monoclinic Al16CoGa8In7O48 (C2) by DFT-r2SCAN (remark: the magnetic order is undecided) → site magnetic moment (max.) 2.97 Bohr magnetons, saturation magnetization 0.05 T, energy of the lowest non-ferromagnetic order relative to the ferromagnetic state 0.0 meV per magnetic atom
tetragonal CuFe4Rh5 (P4/mmm) by DFT-r2SCAN → lightness (L*) 82, a* (CIELAB colour) 0.00, colour coordinate b* 0.00, chroma (C*ab) 0.00
BaN (C2/m), at 300 K by r²SCAN+rVV10 → median speed of heat-carrying phonons 1.9 km/s
cubic La2O7Sn2 (Fd-3m), hole carriers by HSE06+SOC → Seebeck coefficient S at T = 900 K and doping concentration 1e+18 cm⁻³ 799 uV/K, Seebeck coefficient S at T = 900 K and doping concentration 1e+19 cm⁻³ 601 uV/K, Seebeck coefficient S at T = 900 K and doping concentration 1e+20 cm⁻³ 402 uV/K, Seebeck coefficient S at T = 900 K and doping concentration 1e+21 cm⁻³ 206 uV/K
monoclinic AgAlSSe (Cc), Mg on the Al site, growth conditions most conducive to defect formation by r²SCAN with HSE06 band edges → formation energy for EF in the middle of the band gap 0.29 eV
m-HfO2, vacancy-N pair (v_O–N_O) by DFT-r2SCAN (remark: at or just beyond a band edge in HSE06) → ε(2-/3-) − Ev 4.95 eV
trigonal CrNTi2 (P-3m1) by PBEsol+SOC → magnetic moment per atom 0.00 μ_B/atom
triclinic C14H10F3NO (P-1) by r²SCAN+rVV10 → energy above the hull (EAH) 246 meV atom⁻¹, E_coh per atom 5.22 eV atom⁻¹, density ρ 1.65 g/cm3
tetragonal NTa8 (P42/mnm) by DFT-r2SCAN → shear modulus G 81.8 GPa, Young's modulus 219 GPa, ν 0.34, density ρ 16.2 g/cm3, bulk modulus B 225 GPa, universal anisotropic index 0.16
rhombohedral CsLaSe2 (R-3m) by DFT-PBEsol → lowest Γ-point phonon frequency excluding acoustic modes (imaginary reported as negative) 52.94 cm⁻¹, mean high-frequency relative permittivity 5.458, κl,avg (300 K) 1.925 W/(m·K), κL perpendicular to c at 300 K 2.209 W/(m·K), κL,c(300 K) 1.359 W/(m·K), Tr(κL)/3 at 300 K with zero isotopic mass variance 1.936 W/(m·K)
C7H19Cl2N3OPtS (Cc) by r²SCAN+rVV10 → electron effective mass along c 1.5 m_e, me* (⊥ bc) 20 m_e
rhombohedral Ac3LaRb4S8 (R-3m) by r²SCAN+rVV10 → n-type DOS effective mass 0.98 m_e, effective density of states in the conduction band at 300 K 2.4e+19 cm^-3, spacing of the two lowest CBs 0.02 eV, effective mass (holes) 2.5 m_e, density of states effective mass of holes 5.5 m_e, Nv at 300 K 3.3e+20 cm^-3
orthorhombic InTi4Zr (Cmmm) by DFT-r2SCAN → size of the In NMR quadrupolar coupling CQ 144 MHz, maximum indium nuclear quadrupole resonance (NQR) frequency 24.1 MHz
orthorhombic Cu2SrZn3 (Cmcm) by DFT-r2SCAN → avg. Bader charge (Sr) 1.34 e, avg. Bader charge (Cu) -0.37 e, avg. Bader charge (Zn) -0.20 e
cubic Fe7Hf4Si6 (Im-3m) by r²SCAN+SOC → spin-only magnetisation 0.28 T
rhombohedral Cl8Mn3Sn (R-3m) by r²SCAN+U+rVV10 → valence-band separation Ev1 − Ev2 within the VBM spin channel 0.06 eV
tetragonal PPt5Zn (P4/mmm) by DFT-r2SCAN → avg. Bader charge (Pt) -0.23 e, avg. Bader charge (Zn) 0.84 e, avg. Bader charge (P) 0.33 e
trigonal Ag2Ga7 (P-31m) by DFT-r2SCAN → elastic stiffness constant C11 60.1 GPa, elastic stiffness constant C12 60.6 GPa, elastic stiffness constant C13 76.8 GPa, elastic stiffness constant C33 84.1 GPa, elastic stiffness constant C44 17.2 GPa, elastic stiffness constant C15 0.0 GPa
tetragonal AuCu3Ga4Y2 (P-4m2) by DFT-r2SCAN → total DOS at the Fermi energy calculated with SOC 0.42 per eV per atom
cubic BiTe2Tl(2 1 0) (Fd-3m) by r²SCAN+rVV10 (remark: perhaps lowered by a distortion) → E_surf 0.39 J/m²
trigonal AcLaNi2Sb2 (P-3m1) by DFT-r2SCAN → density of states at the Fermi energy 0.33 per eV per atom
triclinic Cu4Ge4Ta5 (P-1), Nb on the Ta site (11-fold site), substitution level 1/10 by r²SCAN+SOC (remark: doubtful: it includes the strain energy of another functional's geometry) → substitutional energy -0.31 eV
tetragonal AlCu4Si3Sr2 (P-4m2) by DFT-r2SCAN → lightness (L*) 76, a* (CIELAB colour) 0.00, colour coordinate b* 14, chroma (C*ab) 14
cubic Cu2Nb (Fd-3m) by HSE12 → calculated band gap 0.00 eV